PBEsol predicts that zirconium dioxide (space group Pca21, no. 29) (+1.5% shear strain between [010] and [100]) has a hole effective mass (harmonic mean over directions) of 1.962 m_e, a strain energy E_s of 0.966 meV atom⁻¹ and a shear stress of 1.838 GPa. vdW-DF-C09 gives ZnIn2GeO6 (space group R3, no. 146) a hole effective mass (harmonic mean over directions) of 2.150 m_e.